compound & symmetry & method & unit cell volume [Å³] & number of formula units Z \\
\hline
LiCa2Si3 & P6/mmm & DFT (PBEsol) & 245.8 & 2 \\